Simulation summary

Crystal & Symmetry & Case & Theory & DP constant for holes [eV] \\
\hline
Au3TaTe4 & P-43m, no. 215 & temperature: 300, bands: hse06, carriers: holes, doping: 19 & strained cells' levels (r²SCAN, without spin-orbit coupling) & 1.5 \\
Li2ZnGeTe4 & I-4 & - & strained cells' levels (r²SCAN, without spin-orbit coupling) & 1.2 \\
BaInGeH & P3m1 & - & strained cells' levels (r²SCAN, without spin-orbit coupling) & 2.9 \\
YBiTe3 & R-3m, no. 166 & temperature: 600, bands: hse06, carriers: holes, doping: 19 & strained cells' levels (r²SCAN, without spin-orbit coupling) & 1.7 \\
2H-LiNbSe2 & P63/mmc & - & strained cells' levels (r²SCAN, without spin-orbit coupling) & 2.5 \\
Y2TeS2 & Immm & - & strained cells' levels (r²SCAN, without spin-orbit coupling) & 2.8 \\
La3Au3Sb4 & I-43d, no. 220 & temperature: 600, bands: hse06, carriers: holes, doping: 19 & strained cells' levels (r²SCAN, without spin-orbit coupling) & 1.1 \\
BiIn3S6 & P21/m & - & strained cells' levels (r²SCAN, without spin-orbit coupling) & 0.9 \\